Computed values

compound  symmetry  system  method  result
MgZnTeSe  R3m  neutral Se vacancy, Se-rich  r2SCAN+rVV10  unrelaxed formation energy 4.75 eV; change of net moment 0.0 μB
tetragonal Ga₃Ag₄MgCa₂  P4̄m2  -  r2SCAN meta-GGA  mean Bader charge (Ca) 1.42 e; mean Bader charge (Mg) 1.47 e; mean Bader charge (Ag) -0.89 e; mean Bader charge (Ga) -0.25 e
TlTaS4  C2/c  -  r2SCAN+rVV10  volume 25.3 Å³ per atom
cubic BiAuPd₆  Fm3̄m  197Au Mössbauer spectrum  r2SCAN meta-GGA  quadrupole splitting (Au) 0.00 mm/s